r2SCAN+rVV10 gives triclinic Br2 Se2 V1 (P-1) a volume of 28 Å³/atom.
r2SCAN predicts that monoclinic Au2 Ba6 N1 (P21/c) has a volume of 39 Å³/atom.